orthorhombic MnB4 in Immm, orthorhombic by r²SCAN -> volume of the unit cell (Z = 2) 72.80 Å³
orthorhombic BiCu3S3 in P2_12_12_1, orthorhombic by PBE+D3 (remark: it relaxed far from the starting structure) -> volume of the unit cell 490.8 Å³, number of atoms in the cell 28, volume per atom 17.53 Å³